{"formula": "Bi3In5S12", "sg": "C2/m", "case": "lead-on-bismuth substitution, 4i site, fractional coordinates 0.45, 0, 0.29, growth regime where this defect forms most readily", "xc": "r²SCAN with HSE06 band edges", "formation energy (charge +1, Fermi level at VBM) [eV]": 0.79, "formation energy (charge -1, Fermi level at VBM) [eV]": 1.08}
{"formula": "luzonite-type InGa3As4", "case": "hydrogen interstitial defect, at the chemical potential limit most favorable to the defect", "xc": "r²SCAN+rVV10 with HSE06 band edges", "formation energy (charge +1, Fermi level at VBM) [eV]": 1.42, "formation energy (charge -1, Fermi level at VBM) [eV]": 2.98}
{"formula": "chalcopyrite CdSiP2", "case": "silicon-site vacancy, at the chemical potential limit most favorable to the defect", "xc": "r²SCAN with HSE06 band edges", "formation energy (charge +2, Fermi level at VBM) [eV]": 0.94, "formation energy (charge +1, Fermi level at VBM) [eV]": 1.58, "formation energy (charge 0, Fermi level at VBM) [eV]": 2.21, "formation energy (charge -1, Fermi level at VBM) [eV]": 4.07, "formation energy (charge -3, Fermi level at VBM) [eV]": 7.59, "formation energy (charge -4, Fermi level at VBM) [eV]": 9.41}
{"formula": "NaPr(SeO4)2", "sg": "P-1", "case": "magnesium-on-sodium substitution, reservoirs: phases into which the host would decompose", "xc": "r²SCAN with HSE06 band edges", "formation energy (charge +1, Fermi level at VBM) [eV]": -1.70, "formation energy (charge 0, Fermi level at VBM) [eV]": 2.07, "formation energy (charge -1, Fermi level at VBM) [eV]": 5.38}
{"formula": "SrCuSF", "sg": "P4/nmm", "case": "oxygen-on-fluorine substitution, at the chemical potential limit most favorable to the defect", "xc": "r²SCAN with HSE06 band edges", "formation energy (charge 0, Fermi level at VBM) [eV]": 1.36, "formation energy (charge -1, Fermi level at VBM) [eV]": 1.50}
{"formula": "cubic SrTiO3", "sg": "Pm-3m", "case": "ruthenium-on-strontium substitution, at the chemical potential limit most favorable to the defect", "xc": "r²SCAN with HSE06 band edges", "remark": "further charges may be stable; The perfect crystal gains by a distortion that a defect or a carrier set off in the larger supercell, so it is probably unstable at 0 K, and these numbers are for the undistorted form", "formation energy (charge +3, Fermi level at VBM) [eV]": -2.77, "formation energy (charge +1, Fermi level at VBM) [eV]": 0.17, "formation energy (charge 0, Fermi level at VBM) [eV]": 2.39, "formation energy (charge -1, Fermi level at VBM) [eV]": 5.72}
{"formula": "Ti3GeO8", "sg": "C222", "case": "nitrogen-on-oxygen substitution, 4g site at (0, 0.2, 0), under growth conditions most favorable to the defect", "xc": "r²SCAN with HSE06 band edges", "remark": "further charges may be stable", "formation energy (charge +1, Fermi level at VBM) [eV]": 2.15, "formation energy (charge 0, Fermi level at VBM) [eV]": 3.38, "formation energy (charge -1, Fermi level at VBM) [eV]": 4.99}
{"formula": "3R-WSe2", "case": "tungsten-site vacancy, at the chemical potential limit most favorable to the defect", "xc": "r²SCAN+rVV10 with HSE06 band edges", "remark": "further charges may be stable", "formation energy (charge -4, Fermi level at VBM) [eV]": 8.00}
{"formula": "tetragonal ZnF2", "case": "magnesium-on-zinc substitution, at the chemical potential limit most favorable to the defect", "xc": "r²SCAN with HSE06 band edges", "remark": "Its formation energy is below zero at every Fermi level, so either the crystal takes up this defect in bulk, or a competing phase that would limit it isn't listed", "formation energy (charge 0, Fermi level at VBM) [eV]": -0.11}
{"formula": "DyPdBi", "sg": "F-43m", "case": "nitrogen-on-bismuth substitution, at the chemical potential limit most favorable to the defect", "xc": "r²SCAN with HSE06 band edges", "formation energy (charge 0, Fermi level at VBM) [eV]": 4.32}
{"formula": "Sr2LaGaO5", "sg": "Fmmm", "case": "zirconium-on-lanthanum substitution, at the chemical potential limit most favorable to the defect", "xc": "r²SCAN with HSE06 band edges", "formation energy (charge +1, Fermi level at VBM) [eV]": -1.55, "formation energy (charge -1, Fermi level at VBM) [eV]": 6.36}
{"formula": "β-V2O5", "case": "nitrogen-on-oxygen substitution, position 2e, fractional coordinates 0.44, 0.25, 0.32, with the crystal's decomposition phases as atomic reservoirs", "xc": "r²SCAN+rVV10 with HSE06 band edges", "remark": "further charges may be stable", "formation energy (charge +3, Fermi level at VBM) [eV]": -0.06, "formation energy (charge +2, Fermi level at VBM) [eV]": 0.98, "formation energy (charge +1, Fermi level at VBM) [eV]": 2.81, "formation energy (charge 0, Fermi level at VBM) [eV]": 4.71, "formation energy (charge -1, Fermi level at VBM) [eV]": 6.18}
{"formula": "CaSc2O4", "sg": "Cmcm", "case": "iron-on-scandium substitution, at the chemical potential limit most favorable to the defect", "xc": "r²SCAN with HSE06 band edges", "formation energy (charge 0, Fermi level at VBM) [eV]": 0.44, "formation energy (charge -1, Fermi level at VBM) [eV]": 3.44}
{"formula": "Ge2TeSe", "sg": "R3m", "case": "Se vacancy, in the growth that favours it most", "xc": "r²SCAN+rVV10 with HSE06 band edges", "remark": "further charges may be stable", "formation energy (charge +2, Fermi level at VBM) [eV]": 2.07, "formation energy (charge 0, Fermi level at VBM) [eV]": 1.83, "formation energy (charge -1, Fermi level at VBM) [eV]": 1.84, "formation energy (charge -2, Fermi level at VBM) [eV]": 1.88}
{"formula": "defect chalcopyrite ZnGa2Te4", "sg": "I-4", "case": "Li on Zn's site, in the growth that favours it most", "xc": "r²SCAN+rVV10 with HSE06 band edges", "formation energy (charge 0, Fermi level at VBM) [eV]": 0.82, "formation energy (charge -1, Fermi level at VBM) [eV]": 0.87}
{"formula": "Sr2CaBN3", "sg": "P4/mmm", "case": "silicon-on-boron substitution, at the chemical potential limit most favorable to the defect", "xc": "r²SCAN with HSE06 band edges", "remark": "further charges may be stable", "formation energy (charge 0, Fermi level at VBM) [eV]": 3.03, "formation energy (charge -1, Fermi level at VBM) [eV]": 3.51, "formation energy (charge -2, Fermi level at VBM) [eV]": 5.13, "formation energy (charge -3, Fermi level at VBM) [eV]": 7.12}